Calculated properties

According to r²SCAN, BaGdO2 (barium gadolinium oxide) [R-3m, rhombohedral] has an E_above_hull of 90 meV/atom, a cohesive energy of 5.89 eV/atom, a density of states at the Fermi level of 0.30 per eV per atom, a bare electronic specific heat coefficient γ of 2.80 mJ/(mol K²) and a ρ_calc of 7.81 g/cm^3.
According to PBEsol+DMFT, intermetallic ScV2Al4 [I4/mmm, tetragonal] (at 8 GPa) has a Sommerfeld constant of 10.010 mJ/(mol K²).
At the r²SCAN level, intermetallic La3Pt8In [R3m, rhombohedral] shows an E_above_hull of 14 meV/atom, a cohesive energy of 6.01 eV/atom, a density of states at the Fermi level of 0.56 per eV per atom, a bare electronic specific heat coefficient γ of 15.8 mJ/(mol K²), a ρ_calc of 14.79 g/cm^3 and a ΔEf with SOC of -1.010 eV/atom.
According to r²SCAN, Sc3FeIn3Ge2 [P-62m] has an E_above_hull of 117 meV/atom, a cohesive energy of 3.98 eV/atom, a density of states at the Fermi level of 0.46 per eV per atom, a bare electronic specific heat coefficient γ of 9.81 mJ/(mol K²) and a ρ_calc of 6.39 g/cm^3.
At the PBEsol+DMFT level, intermetallic Co2Pd2Cu [I4mm, tetragonal] shows a Sommerfeld constant of 114.45 mJ/(mol K²).
At the r²SCAN level, Zr9W4B (zirconium tungsten boride) [P63/mmc, hexagonal] shows an E_above_hull of 58 meV/atom, a cohesive energy of 6.49 eV/atom, a density of states at the Fermi level of 0.71 per eV per atom, a bare electronic specific heat coefficient γ of 23.5 mJ/(mol K²), a ρ_calc of 9.33 g/cm^3 and a ΔEf with SOC of -0.109 eV/atom.
According to r2SCAN+rVV10, amorphous Hf61La39 oxynitride with 39% N (remark: a learned potential made the glass) has a S_vib(300 K) of 2.84 k_B per atom and a ZPE of 59.8 meV/atom.
At the PBEsol+DMFT level, intermetallic Nb6NiGa [Pm-3, cubic] shows a Sommerfeld constant of 34.816 mJ/(mol K²).